Computed values

Compound & Space group & Theory & Result \\
\hline
AgGaSeTe & I2₁2₁2₁, No. 24 & PBEsol+D3 & cell volume 427.7 Å³; number of atoms in the cell 16 \\
NH₄HPCl₃ & P1̄, No. 2 & r2SCAN+D4 & unit cell volume 306.4 Å³; number of atoms in the cell 20 \\
MgGe₂O₃ & Pnma, No. 62 & DFT-r2SCAN & unit-cell volume 326.4 Å³; number of formula units Z 4; volume per atom 13.60 Å³ \\
rock-salt SnTe & Fm-3m & DFT-HSE06 & unit-cell volume 257.3 Å³; number of atoms in the cell 8; volume per atom 32.16 Å³ \\
C₁₉H₁₆BrNO & P2₁, No. 4 & r2SCAN+rVV10 & conventional cell volume (76 atoms) 733.4 Å³ \\
MoIrAl₃ & I4mm, No. 107 & DFT-r2SCAN & volume of the unit cell (10 atoms) 144.7 Å³ \\
SnGe₂SiS₈ & P4̄, No. 81 & DFT-r2SCAN & conventional cell volume 296.9 Å³; number of formula units Z 1 \\
Hf₄AgZnAl₆ & C2/m, No. 12 & DFT-PBEsol & cell volume (24 atoms) 405.9 Å³ \\
Sb₂S₂Se & R3̄m, No. 166 & PET-MAD-S 1.6+D3(BJ) (machine-learned potential) & unit cell volume (hexagonal axes, 15 atoms) 375.8 Å³ \\
Hg₃ZnSeTe₃ & Pmm2, No. 25 & PET-OMAD-S (machine-learned potential) & conventional cell volume (8 atoms) 251.2 Å³ \\
HfTi2S6 & R-3 & DFT-r2SCAN & unit cell volume (hexagonal axes, 27 atoms) 575.9 Å³ \\
ZnHfO3 & Pca21 & DFT-r2SCAN & conventional cell volume (20 atoms) 222.6 Å³ \\